Calculated properties

BaMn(BO3)2 in R-3, No. 148 by r2SCAN+U => elastic tensor component C15 -19.5 GPa
La2Zn4Al3Sn in P-4m2 by r2SCAN => elastic tensor component C11 120 GPa, elastic tensor component C12 39.5 GPa, elastic tensor component C13 57.2 GPa, elastic tensor component C33 118 GPa, elastic tensor component C44 41.3 GPa, elastic tensor component C66 48.5 GPa
β-gallium monosulfide by r2SCAN+rVV10 => elastic tensor component C11 125 GPa, elastic tensor component C12 34.3 GPa, elastic tensor component C13 11.1 GPa, elastic tensor component C33 31.9 GPa, elastic tensor component C44 9.5 GPa; vs experiment: C11 = 157 GPa (β, single crystal, Brillouin scattering), C12 = 33.2 GPa (β, single crystal, Brillouin scattering), C13 = 14.3 GPa (single crystal), C33 = 36 GPa, C44 = 13.3 GPa (β, neutron scattering)
Pd2SnGe in P21/c, No. 14 by r2SCAN => elastic tensor component C44 76.6 GPa, elastic tensor component C55 75.7 GPa, elastic tensor component C66 31.7 GPa, elastic tensor component C15 -0.5 GPa, elastic tensor component C25 0.9 GPa, elastic tensor component C35 -1.2 GPa
Sc5ZrN6 in C2/m, No. 12 by r2SCAN => elastic tensor component C11 455 GPa, elastic tensor component C12 108 GPa, elastic tensor component C13 103 GPa, elastic tensor component C22 457 GPa, elastic tensor component C23 104 GPa, elastic tensor component C33 459 GPa
Zr4MoC5 in R-3m, No. 166 by r2SCAN => elastic tensor component C11 480 GPa, elastic tensor component C12 124 GPa, elastic tensor component C13 147 GPa, elastic tensor component C33 474 GPa, elastic tensor component C44 191 GPa, elastic tensor component C14 13.6 GPa
SnGeSe2 in Pmc21, No. 26 by r2SCAN+rVV10 => elastic tensor component C11 81.5 GPa, elastic tensor component C12 32.1 GPa, elastic tensor component C13 12.2 GPa, elastic tensor component C22 36.4 GPa, elastic tensor component C23 14.1 GPa, elastic tensor component C33 54.2 GPa
C14H24Br3CoN4 in P-1, No. 2 by r2SCAN+rVV10 => elastic tensor component C24 5.9 GPa, elastic tensor component C25 0.1 GPa, elastic tensor component C26 -1.1 GPa, elastic tensor component C34 8.0 GPa, elastic tensor component C35 6.3 GPa, elastic tensor component C36 -0.9 GPa
Cs4HgSb2 in R-3m, No. 166 by r2SCAN+rVV10 => elastic tensor component C11 18.3 GPa, elastic tensor component C12 8.7 GPa, elastic tensor component C13 6.5 GPa, elastic tensor component C33 28.3 GPa, elastic tensor component C44 2.7 GPa, elastic tensor component C14 0.1 GPa
TaIrS4 in Pmn21 by r2SCAN+rVV10 => elastic tensor component C11 208 GPa, elastic tensor component C12 44.4 GPa, elastic tensor component C13 16.6 GPa, elastic tensor component C22 174 GPa, elastic tensor component C23 14.3 GPa, elastic tensor component C33 39.9 GPa
CdZnTe2 in Cm by r2SCAN+rVV10 and r2SCAN => elastic tensor component C46 5.4 GPa
Ta3Mo2 in I4/mmm, No. 139 by r2SCAN => elastic tensor component C11 362 GPa, elastic tensor component C12 157 GPa, elastic tensor component C13 169 GPa, elastic tensor component C33 353 GPa, elastic tensor component C44 47.1 GPa, elastic tensor component C66 46.1 GPa
Zr8C5 in R-3m, No. 166 by r2SCAN => elastic tensor component C11 327 GPa, elastic tensor component C12 90.0 GPa, elastic tensor component C13 78.6 GPa, elastic tensor component C33 287 GPa, elastic tensor component C44 84.2 GPa, elastic tensor component C14 12.5 GPa
zinc iodate in P21, No. 4 by r2SCAN => elastic tensor component C46 0.8 GPa
Bi4InS7 in Cm, No. 8 by r2SCAN+rVV10 => elastic tensor component C46 -2.4 GPa
La2Pt3CuSi4 in P-4m2, No. 115 by r2SCAN => elastic tensor component C11 240 GPa, elastic tensor component C12 74.1 GPa, elastic tensor component C13 112 GPa, elastic tensor component C33 218 GPa, elastic tensor component C44 79.1 GPa, elastic tensor component C66 44.3 GPa
SmRhSn in P-62m, No. 189 by r2SCAN => elastic tensor component C11 157 GPa, elastic tensor component C12 76.3 GPa, elastic tensor component C13 106 GPa, elastic tensor component C33 119 GPa, elastic tensor component C44 50.5 GPa
LiAuI4 in P21/c, No. 14 by r2SCAN+rVV10 => elastic tensor component C46 3.0 GPa
Sc4Rh3Au in Pmmm, No. 47 by r2SCAN => elastic tensor component C44 13.4 GPa, elastic tensor component C55 51.4 GPa, elastic tensor component C66 52.5 GPa
Ca6MgZn5 in Cmmm, No. 65 by r2SCAN => elastic tensor component C44 30.1 GPa, elastic tensor component C55 32.0 GPa, elastic tensor component C66 13.1 GPa
AgGaSeS in I212121, No. 24 by r2SCAN => elastic tensor component C11 74.7 GPa, elastic tensor component C12 51.8 GPa, elastic tensor component C13 51.5 GPa, elastic tensor component C22 86.1 GPa, elastic tensor component C23 54.3 GPa, elastic tensor component C33 72.5 GPa
C13H14O3S2 in P21 by r2SCAN+rVV10 => elastic tensor component C44 6.5 GPa, elastic tensor component C55 3.5 GPa, elastic tensor component C66 2.7 GPa, elastic tensor component C15 -2.7 GPa, elastic tensor component C25 0.3 GPa, elastic tensor component C35 -1.0 GPa
lanthanum disulphide in Pnma, No. 62 by r2SCAN => elastic tensor component C11 131 GPa, elastic tensor component C12 41.4 GPa, elastic tensor component C13 37.5 GPa, elastic tensor component C22 145 GPa, elastic tensor component C23 47.1 GPa, elastic tensor component C33 116 GPa
SrCoAs2O7 in P21/c, No. 14 by r2SCAN+U => elastic tensor component C44 29.6 GPa, elastic tensor component C55 41.4 GPa, elastic tensor component C66 40.4 GPa, elastic tensor component C15 -14.2 GPa, elastic tensor component C25 -8.6 GPa, elastic tensor component C35 0.7 GPa